First-principles data

C2H5N3NaO4PS (P-1)
functional: r²SCAN+rVV10
electron effective mass: 4.80 m_e

Cs₂AgHCl₆ (P4₂/mnm, #136)
functional: r²SCAN+rVV10
electron effective mass: 1.70 m_e

C₁₄H₃₂Br₆P₂Se (P-1, #2)
functional: r²SCAN+rVV10
electron effective mass: 2.70 m_e

BaSr2CrF8 (P-1)
functional: r²SCAN+U
electron effective mass: 25.00 m_e

In5Al3PSb7 (Pmm2)
functional: DFT (r2SCAN)
electron effective mass: 0.06 m_e

Ba₁₁Nb₆S₂₈ (P1, #1)
functional: r²SCAN+rVV10
electron effective mass: 0.90 m_e

Mn3O2F4 (P42/mnm)
functional: r²SCAN+U
electron effective mass: 6.30 m_e

C₄H₇I₂NS₂ (Cc, #9), at a pressure of 2.5 GPa
functional: HISS
remark: doubtful
electron effective mass: 8.14 m_e

TlHgAsS₃ (Cmce, #64)
functional: r²SCAN+rVV10
electron effective mass: 0.49 m_e

Mg3V2Se8 (R-3m)
functional: LAK
electron effective mass: 1.02 m_e

AgCu₃O₂ (R-3m, #166)
functional: DFT (r2SCAN)
electron effective mass: 1.30 m_e

AuAlS₂ (I-42d, #122)
functional: DFT (PBEsol)
electron effective mass: 0.14 m_e

C₇H₆ClNO₅ (P-1, #2)
functional: r²SCAN+rVV10
electron effective mass: 6.90 m_e

Ca₂P₂S₆ (R-3, #148)
functional: r²SCAN+rVV10
electron effective mass: 0.93 m_e

C5H9N2NaO6 (P-1)
functional: r²SCAN+rVV10
electron effective mass: 7.40 m_e

BeCN₂ (I-42d, #122)
functional: mBEEF
electron effective mass: 0.92 m_e

ordered In₀.₈Al₀.₂Sb (R3m, #160)
functional: HISS
electron effective mass: 0.05 m_e

C₁₀H₁₈N₂O₂ (P-1, #2)
functional: r²SCAN+rVV10
electron effective mass: 12.00 m_e

Tl₃IBrF (P2₁/m, #11)
functional: r²SCAN+rVV10
electron effective mass: 0.58 m_e

Cs₂PdI₂Br₂ (Pmm2, #25)
functional: r²SCAN+rVV10
electron effective mass: 0.87 m_e

IrC6N6H3 (P-31m)
functional: MGGAC
remark: doubtful
electron effective mass: 1.21 m_e

FeNpTiO₆ (P4₂nm, #102)
functional: r²SCAN+U
electron effective mass: 5.40 m_e

C16H20MnN8O6 (P-1)
functional: r²SCAN+rVV10
electron effective mass: 3.70 m_e

Sr₂As₂O₂Se₃ (C2/m, #12)
functional: DFT (PBEsol)
remark: doubtful
electron effective mass: 0.29 m_e

ZnTiAs₂O₆ (Cm, #8)
functional: DFT (r2SCAN)
electron effective mass: 3.20 m_e

C₂N₂S (Cmce, #64), constrained to the C₂N₂Se lattice
functional: rVV10
electron effective mass: 1.48 m_e

CuAgHgSnSe₄ (I-4, #82)
functional: hybrid DFT (HSE06)
electron effective mass: 0.04 m_e

Sr₂DyBiO₆ (R-3, #148)
functional: DFT (r2SCAN)
electron effective mass: 0.61 m_e

cesium tetradecahydrononaborate (P-1, #2)
functional: DFT (r2SCAN)
electron effective mass: 3.80 m_e

AlGe2Sb (I-42d)
functional: hybrid DFT (HSE06)
electron effective mass: 0.15 m_e

paraelectric SBT (I4/mmm, #139)
functional: DFT (r2SCAN)
electron effective mass: 0.50 m_e

Na₂N₃I (P4/mbm, #127)
functional: DFT (PBEsol)
electron effective mass: 0.46 m_e